First-principles data

r2SCAN0 run on Ba3Mo2O7 in I4/mmm finished: unit cell volume (24 atoms) = 353.3 Å³, volume per atom = 14.72 Å³